Calculated properties

* intermetallic Zr3Rh2PdAl3 (space group P-62m, #189): HSE06 hybrid DFT unit cell volume 154.7 Å³, number of formula units Z 1, volume per atom 17.19 Å³
* manganese chromium niobium oxide (MnCrNbO6) (space group P312, #149): r2SCAN meta-GGA unit cell volume (9 atoms) 89.91 Å³
* intermetallic AuTl (space group Pnma, #62): r2SCAN+SOC unit cell volume 187.5 Å³, number of formula units Z 4
* Sr4AsBr5 (space group C2/m, #12): PET-MAD-S 1.6 (machine-learned potential) unit cell volume 728.5 Å³, number of atoms in the cell 20
* RbO (space group F-43m): DFT (PBEsol) unit cell volume (8 atoms) 239.1 Å³, volume per atom 29.88 Å³
* Li4BeO2(O2) (space group Cmcm, #63): HSE06 hybrid DFT unit cell volume (36 atoms) 295.6 Å³, volume per atom 8.210 Å³
* Ta2NiIrPt2Zn2 (space group C222, #21): SevenNet-l3i5 (machine-learned potential) unit cell volume (16 atoms) 240.1 Å³, volume per atom 15.00 Å³
* CuAu-ordered GaAs0.5Sb0.5 (space group P-4m2, #115): r2SCAN meta-GGA unit cell volume (4 atoms) 103.0 Å³